Formula  Symmetry  Method  Remark  Result
Br6 Cu1 Pb1 Rb2  Fm-3m  r2SCAN meta-GGA  -  unit cell volume (40 atoms) 1314 Å³
InBiO2  R-3m  DFT (PBEsol)  -  unit cell volume (hexagonal axes) 200.4 Å³; number of atoms in the cell 12
Ru1 Ti1  Pm-3m  DFT-LDA  -  unit cell volume (Z = 1) 27.63 Å³; volume per atom 13.81 Å³
Ge1 O1 Pb3  Imma  HSE06 hybrid DFT  -  unit cell volume 483.4 Å³; number of atoms in the cell 20
SnZrI6  R-3  DFT (PBEsol)  -  unit cell volume (hexagonal axes, 24 atoms) 926.1 Å³
Ge1 Ni3 S4  Pc  DFT (PBEsol)  -  unit cell volume 255.1 Å³; number of formula units Z 2; volume per atom 15.94 Å³
Pt1 S2 Se2 Ti1  C2/m  PBE+D3(BJ)  -  unit cell volume 233.4 Å³; number of atoms in the cell 12
Ca1 O6 Sr1 Zr2  Cmmm  MACE-MPA-0 (machine-learned potential)  -  unit cell volume (20 atoms) 281.2 Å³
ZrVGa  P4/nmm  r2SCAN meta-GGA  -  unit cell volume (Z = 2) 103.1 Å³
AlIrO3  P21/c  r2SCAN meta-GGA  -  unit cell volume 785.6 Å³; number of formula units Z 16
As1 In1 Te3  R3m  r2SCAN+rVV10  -  unit cell volume (hexagonal axes, Z = 3) 445.8 Å³; volume per atom 29.72 Å³
NiPt3  C2/m  r2SCAN meta-GGA  -  unit cell volume (Z = 2) 115.2 Å³; volume per atom 14.40 Å³
BaMnO3  P63mc  PBE+D3  -  unit cell volume (Z = 2) 134.6 Å³
C2 N3 Na1  P2_1/c  r2SCAN meta-GGA  -  unit cell volume (72 atoms) 894.2 Å³
h-BN  P6_3/mmc  vdW-DF-C09  -  unit cell volume (Z = 2) 34.29 Å³; volume per atom 8.573 Å³
NbMoRuCo  Pmmm  DFT-LDA  -  unit cell volume 55.17 Å³; number of formula units Z 1
MgHfPt2  Fm-3m  r2SCAN meta-GGA  -  unit cell volume 272.0 Å³; number of atoms in the cell 16; volume per atom 17.00 Å³
rocksaline MgWN2  -  r2SCAN meta-GGA  -  unit cell volume (8 atoms) 79.04 Å³
F1 O1 Sc1  Pbca  r2SCAN+rVV10  -  unit cell volume 272.4 Å³; number of atoms in the cell 24; volume per atom 11.35 Å³
MnP-type PdGe  Pnma  r2SCAN0  -  unit cell volume (8 atoms) 125.9 Å³
MgZn5S6  P3m1  PET-OMat-S (machine-learned potential)  -  unit cell volume 248.2 Å³; number of atoms in the cell 12; volume per atom 20.68 Å³
BaGaPbH  P3m1  HSE06 hybrid DFT  -  unit cell volume (4 atoms) 100.8 Å³; volume per atom 25.19 Å³
Mn2GeS4  I-42m  SevenNet-l3i5 (machine-learned potential)  doubtful: it relaxed to a cell whose proportions differ from the given one's by over 8%  unit cell volume 335.8 Å³; number of atoms in the cell 14; volume per atom 23.99 Å³
Cl3 Ga1  C2/m  PET-MAD (a learned potential that was trained on r2SCAN), at its own relaxed structure and not DFT's  -  unit cell volume 490.9 Å³; number of atoms in the cell 16; volume per atom 30.68 Å³
Ba1 P4 Th5  P-3m1  DFT (PBEsol)  -  unit cell volume 285.1 Å³; number of atoms in the cell 10; volume per atom 28.51 Å³
Mn1 Pr2 Te5 Tl1  C2/m  r2SCAN meta-GGA  -  unit cell volume 1326 Å³; number of formula units Z 4
Be3 Mg1 Te4  P-4m2  r2SCAN+rVV10  -  unit cell volume (Z = 1) 199.8 Å³
O12 Rh1 Sc7  C2/c  HSE06 hybrid DFT  -  unit cell volume (Z = 4) 936.0 Å³
Ba1 O8 P2 S1  C2/m  r2SCAN meta-GGA  -  unit cell volume 316.2 Å³; number of atoms in the cell 24
Ce1 Ru1 Sn1  C2/m  r2SCAN meta-GGA  -  unit cell volume (12 atoms) 274.6 Å³
Bi1 Ge2 Sc3 Te8  Pm  rev-vdW-DF2  -  unit cell volume (14 atoms) 419.7 Å³
Ag1 Fe2 K1 Te4  P2  r2SCAN meta-GGA  -  unit cell volume 265.7 Å³; number of formula units Z 1; volume per atom 33.21 Å³